Simulation summary

crystal  symmetry  method  result
orthorhombic Cd$_4$La$_3$  Immm, no. 71  PBEsol  unit cell volume (Z = 2) 375.8 Å³
monoclinic ZrHf$_2$S$_4$Se$_2$  Cm, no. 8  HSE06+D3  unit cell volume (18 atoms) 430.0 Å³
Ti2TaMo5  P42/mmc  r2SCAN  unit cell volume 254.6 Å³; number of formula units Z 2
Sr4Au3Sb  I4/mmm  PET-MAD-S 1.6 (machine-learned potential)  unit cell volume (16 atoms) 464.3 Å³
hexagonal Al$_3$Ag  P-6m2, no. 187  optB88-vdW  unit cell volume (4 atoms) 68.63 Å³
tetragonal Sn$_3$Pd$_{13}$Ni$_4$  P4mm, no. 99  r2SCAN  unit cell volume (20 atoms) 294.8 Å³
TaVO4  Cmmm  PET-OMat-S (machine-learned potential)  unit cell volume (Z = 2) 138.4 Å³
hexagonal Pt$_3$SrSi$_2$  P6/mmm, no. 191  vdW-DF2  unit cell volume (Z = 1) 118.5 Å³; volume per atom 19.76 Å³